{"compound": "tetragonal B3Pd", "space_group": "P4/mmm", "method": "r2SCAN", "cell volume (8 atoms) [Å³]": 80.16}